Simulation summary

We ran PET-MAD-S 1.6 (machine-learned potential) on rock-salt ScS in Fm-3m, No. 225 (+2.25% uniaxial deformation along [110], cell otherwise fixed) and found that its energy relative to the unstrained cell is 4.704 meV/atom and its uniaxial stress, positive in tension is 3.687 GPa.